{"formula": "C₃₂H₂₀N₄", "sg": "P-1", "xc": "r2SCAN+rVV10", "elastic stiffness constant C44 [GPa]": 6.2, "elastic stiffness constant C55 [GPa]": 11.2, "elastic stiffness constant C66 [GPa]": 5.1, "elastic stiffness constant C14 [GPa]": 2.8, "elastic stiffness constant C15 [GPa]": -8.5, "elastic stiffness constant C16 [GPa]": 1.7}
{"formula": "Ni₂BaP₄", "sg": "Immm", "xc": "DFT (r2SCAN)", "average partial charge on barium by Bader partitioning [e]": 1.38, "average partial charge on nickel by Bader partitioning [e]": 0.03, "average partial charge on phosphorus by Bader partitioning [e]": -0.36}
{"formula": "InScBa", "sg": "P4/nmm", "xc": "DFT (r2SCAN)", "ε2^inter(0.5 eV)": 20, "ε2^inter(0.75 eV)": 26, "ε2^inter(1 eV)": 24, "ε2^inter(1.25 eV)": 17, "ε2^inter(1.5 eV)": 21, "ε2^inter(2 eV)": 14}
{"formula": "LaVO3", "sg": "P21/c", "case": "O migration by the interstitial mechanism, charge: -2, path: the easiest that leads in all three directions", "xc": "r2SCAN+U on a learned potential's paths", "migration energy for three-dimensional diffusion [eV]": 0.89}